HfFeIrAl (F-43m) by r2SCAN meta-GGA => volume of the unit cell (Z = 4) 232.2 Å³
Au3Pd2Ti2 (C2/m) by r2SCAN meta-GGA => unit-cell volume (Z = 2) 223.9 Å³
Li9Sb2As (Cmcm) by DFT (PBEsol) => unit-cell volume (48 atoms) 876.8 Å³
Co5Fe11 (P4/mmm) by r2SCAN meta-GGA => unit cell volume (Z = 1) 183.0 Å³
Mo (Im-3m) by MS2 => unit cell volume 30.97 Å³, number of atoms in the cell 2
Zr4SiGe (I422) by MACE-MPA-0 (machine-learned potential) => conventional cell volume 237.1 Å³, number of formula units Z 2, volume per atom 19.76 Å³
KOH (P21/c) by DFT (PBE) => unit cell volume 174.0 Å³, number of atoms in the cell 12
ReGdBa2O6 (Fm-3m) by r2SCAN meta-GGA => unit cell volume 602.4 Å³, number of formula units Z 4, volume per atom 15.06 Å³
ZrMoIr2Si2 (Pmc21) by revTPSS => unit-cell volume (Z = 2) 178.3 Å³, volume per atom 14.86 Å³
LaB6 (Pm-3m) by DFT (PBEsol) => unit-cell volume 71.05 Å³, number of atoms in the cell 7, volume per atom 10.15 Å³
fcc Ni by DFT (PBE) => cell volume (4 atoms) 43.46 Å³, volume per atom 10.86 Å³
Cu7Li6 (R-3m) by r2SCAN meta-GGA => unit cell volume (hexagonal axes) 533.5 Å³, number of formula units Z 3, volume per atom 13.68 Å³